Within vdW-DF2, Ba3PtN (Pm-3m) is found to have a volume of the unit cell of 169.0 Å³ and a number of formula units Z of 1.
hexagonal LaPO4 was studied in r²SCAN, where its volume of the unit cell (Z = 3) equals 293.2 Å³.
Within PBEsol, rhombohedral Sn4Cu2Au (R-3m, no. 166) is found to have a volume of the unit cell (hexagonal axes) of 438.0 Å³ and a number of atoms in the cell of 21.
Within PBE, tetragonal W4TaGeSi9 (I4mm, no. 107) is found to have a volume of the unit cell of 421.6 Å³ and a number of atoms in the cell of 30.